Computed values

interface between Ta and 6H-SiC(0001)
functional: DFT-r2SCAN
interfacial energy γ: 0.85 J m⁻²

interface between Au₂Ga and AlGaAs₂(001)
functional: DFT-r2SCAN
interfacial energy γ: 0.46 J m⁻²

interface between ZrIr₂ and AlGaSb₂(001)
functional: DFT-r2SCAN
interfacial energy γ: 0.73 J m⁻²

Mo5Si3 on InAlAs2(001)
functional: DFT-r2SCAN
interfacial energy γ: 1.55 J m⁻²

interface between ZrSi and Si(100), with Sb segregation
functional: DFT-r2SCAN
interfacial energy γ: 1.59 J m⁻²

Ir on In2AsP(001)
functional: DFT-r2SCAN
interfacial energy γ: 0.62 J m⁻²

interface between ScB₁₂ and diamond(100)
functional: DFT-r2SCAN
interfacial energy γ: 1.87 J m⁻²

interface between Ti₂Pd and Ge(100)
functional: DFT-r2SCAN
interfacial energy γ: 0.16 J m⁻²

Zr2Ni on AlGaN2(0001)
functional: DFT-r2SCAN
interfacial energy γ: -1.09 J m⁻²

AgZn on β-Ga2O3(-201)
functional: DFT-r2SCAN
interfacial energy γ: 0.99 J m⁻²

interface between Eu and ZnO(101̄0)
functional: DFT-r2SCAN
interfacial energy γ: -3.90 J m⁻²

interface between Ca₅Ag₃ and O-terminated diamond(100)
functional: DFT-r2SCAN
interfacial energy γ: -4.90 J m⁻²

MoB on Si(111)
functional: DFT-r2SCAN
interfacial energy γ: 1.62 J m⁻²

Pt on InP(001)
functional: DFT-r2SCAN
interfacial energy γ: -0.88 J m⁻²

HfC on β-Ga2O3(100)
functional: DFT-r2SCAN
interfacial energy γ: -1.49 J m⁻²

interface between Au and BeTe(110)
functional: DFT-r2SCAN
interfacial energy γ: 0.88 J m⁻²

interface between TiZn₂ and H-terminated diamond(100)
functional: DFT-r2SCAN
interfacial energy γ: 1.71 J m⁻²

interface between CuZn and 3C-SiC(110)
functional: DFT-r2SCAN
interfacial energy γ: 2.19 J m⁻²

interface between IrSi and Si(100)
functional: DFT-r2SCAN
interfacial energy γ: 1.26 J m⁻²